Simulation summary

[PBEsol+DMFT] tetragonal PdInSb₄ (P4/mmm): long-time d-shell moment in the paramagnet (maximum over sites) = 0.020 μB, largest unscreened (instantaneous) d-shell local moment = 0.727 μB, QP mass enhancement = 1.005
[PBEsol+DMFT] rhombohedral Lu₃MoO (R-3c): long-time d-shell moment in the paramagnet (maximum over sites) = 0.229 μB, largest unscreened (instantaneous) d-shell local moment = 1.843 μB, QP mass enhancement = 1.142